{"compound": "P42/mnm TaO2(100) on Cmc21 Rb2Se3(110)", "method": "r²SCAN+rVV10 with HSE06 band edges", "remark": "this method failed a lab check: a barrier's change between two metals on one substrate", "electron Schottky barrier [eV]": 0.909, "hole Schottky barrier [eV]": 0.635}
{"compound": "W (110) coating on monoclinic tungsten trioxide-type WO3 (001)", "method": "r²SCAN+rVV10 with HSE06 band edges", "electron Schottky barrier [eV]": 0.01}
{"compound": "Fm-3m NbC(100) on P21/c Ca3WO6(010), fit 2", "method": "r²SCAN+rVV10 with HSE06 band edges", "remark": "this method failed a lab check: a barrier's change between two metals on one substrate", "electron Schottky barrier [eV]": 0.602, "hole Schottky barrier [eV]": 4.02}
{"compound": "fluorite-type PtIn2 (111)/β-YSF (0001) interface", "method": "r²SCAN+rVV10 with HSE06 band edges", "remark": "this method failed a lab check: a barrier's change between two metals on one substrate", "electron Schottky barrier [eV]": 1.01, "hole Schottky barrier [eV]": 2.53}
{"compound": "fcc Ag (100)/cubic KHgF3 (100) interface", "method": "r²SCAN+rVV10 with HSE06 band edges", "remark": "this method failed a lab check: a barrier's change between two metals on one substrate", "electron Schottky barrier [eV]": 0.899, "hole Schottky barrier [eV]": 1.27}
{"compound": "interface between Mo3Si and GaP (110)", "method": "r²SCAN with HSE06 band edges", "remark": "this method failed a lab check: a barrier's change between two contacts on one III–V crystal; this method failed a lab check: a barrier's change between two nitrides or other such compounds on Si or Ge", "electron Schottky barrier [eV]": 1.14, "hole Schottky barrier [eV]": 1.10}
{"compound": "interface between VPt2 and AlN (10-10)", "method": "r²SCAN with HSE06 band edges", "remark": "this method failed its lab check", "electron Schottky barrier [eV]": 2.84, "hole Schottky barrier [eV]": 2.76}
{"compound": "cubic LaPt2 (111)/cubic MgSe2 (100) interface", "method": "r²SCAN+rVV10 with HSE06 band edges", "remark": "this method failed a lab check: a barrier's change between two metals on one substrate", "electron Schottky barrier [eV]": 0.727, "hole Schottky barrier [eV]": 1.94}
{"compound": "amorphous Y0.7Al0.3O1.09N0.27 on GaSb", "method": "r²SCAN with hybrid band edges", "remark": "a learned potential made the glass; this method failed its lab check", "conduction band offset (CBO, Y0.7Al0.3O1.09N0.27 relative to GaSb) [eV]": 1.93, "valence band offset (VBO, hole barrier) [eV]": 2.015}
{"compound": "Cu(111) on Sr-ended SrHfO3(101) (orthorhombic perovskite structure)", "method": "r²SCAN+rVV10 with HSE06 band edges", "electron Schottky barrier [eV]": 2.52}
{"compound": "RuGa on β-Ga2O3(001)", "method": "r²SCAN with HSE06 band edges", "remark": "this method failed its lab check", "electron Schottky barrier [eV]": 1.26, "hole Schottky barrier [eV]": 2.93}
{"compound": "orthorhombic Ru5Si3 (010)/wurtzite-stannite Cu2MgSiSe4 (010) interface", "method": "r²SCAN+rVV10 with HSE06 band edges", "remark": "this method failed a lab check: a barrier's change between two metals on one substrate", "electron Schottky barrier [eV]": 1.23, "hole Schottky barrier [eV]": 0.89}
{"compound": "cubic BaNbO3 (111)/rhombohedral YOF (0001) interface", "method": "r²SCAN+rVV10 with HSE06 band edges", "remark": "this method failed a lab check: a barrier's change between two metals on one substrate", "electron Schottky barrier [eV]": 1.67, "hole Schottky barrier [eV]": 4.99}
{"compound": "Pm-3m HfRu(110) on P212121 Ag2SiO3(010)", "method": "r²SCAN+rVV10 with HSE06 band edges", "remark": "this method failed a lab check: a barrier's change between two metals on one substrate", "electron Schottky barrier [eV]": 0.614, "hole Schottky barrier [eV]": 1.40}
{"compound": "ScNi2 on c-BN(001)", "method": "r²SCAN with HSE06 band edges", "remark": "this method failed its lab check", "electron Schottky barrier [eV]": 3.74, "hole Schottky barrier [eV]": 2.05}
{"compound": "interface between Nb3Ga and Si (111)", "method": "r²SCAN with HSE06 band edges", "remark": "this method failed its lab check", "electron Schottky barrier [eV]": 0.30, "hole Schottky barrier [eV]": 0.82}